Computed values

| crystal | space group | case | functional | result |
|---|---|---|---|---|
| YCuOSe | P4/nmm, No. 129 | substitutional vanadium on the Cu site, in the growth that favours it most | r2SCAN with HSE06 band edges | midgap formation energy 3.16 eV |
| C8H16Cl5NbO2 | P-1, No. 2 | - | r2SCAN+rVV10 | electron DOS effective mass 16 m₀; effective conduction band density of states (300 K) 1.6e+21 cm^-3; energy offset of the second conduction band from the first 0.00 eV; m_h 7.0 m₀; hole density-of-states effective mass 6.8 m₀; 300 K effective density of valence-band states N_V 4.4e+20 cm^-3 |
| Gd2Ru2O7 | Fd-3m, No. 227 | (110) facet, outermost layer half a plane of GdRu, subsurface 2 O | r2SCAN | mean of the two principal surface stresses (tension positive) 0.1 N/m |
| ScAs3O9 | Cc, No. 9 | electrons | r2SCAN with spin–orbit coupling | thermopower S with 1e+18 carriers/cm³ at 300 K -434 μV/K; thermopower S with 1e+19 carriers/cm³ at 300 K -242 μV/K; thermopower S with 1e+20 carriers/cm³ at 300 K -86 μV/K; thermopower S with 1e+21 carriers/cm³ at 300 K -14 μV/K |